First-principles data

With HSE06, we obtain for Rb2WF6 (P-3m1) a largest magnitude of the magnetisation integrated over one W-centred atomic sphere of 0.94 μB.

With HSE06, we obtain for V$_2$ZrMnO$_6$ (No. 1) a largest magnitude of the magnetisation integrated over one Mn-centred atomic sphere of 4.16 μB and a largest magnitude of the magnetisation integrated over one V-centred atomic sphere of 1.54 μB.

With HSE06, we obtain for MnBiO$_4$ (No. 13) a largest magnitude of the magnetisation integrated over one Mn-centred atomic sphere of 2.62 μB.

With HSE06, we obtain for NiCuF$_4$ (No. 7) a largest magnitude of the magnetisation integrated over one Ni-centred atomic sphere of 1.76 μB and a largest magnitude of the magnetisation integrated over one Cu-centred atomic sphere of 0.82 μB.

With HSE06, we obtain for CsK2PdO2 (Pnnm) a largest magnitude of the magnetisation integrated over one Pd-centred atomic sphere of 0.50 μB and a largest magnitude of the magnetisation integrated over one O-centred atomic sphere of 0.21 μB.

Calculations on Nb$_{12}$O$_{29}$ (No. 12) with HSE06 yield a largest magnitude of the magnetisation integrated over one Nb-centred atomic sphere of 0.12 μB.

Calculations on CuTlAsBr$_6$ (No. 5) with HSE06 yield a largest magnitude of the magnetisation integrated over one Cu-centred atomic sphere of 0.55 μB.

Calculations on Na$_4$Ni$_7$P$_6$O$_{24}$ (No. 8) with HSE06 yield a largest magnitude of the magnetisation integrated over one Ni-centred atomic sphere of 1.74 μB.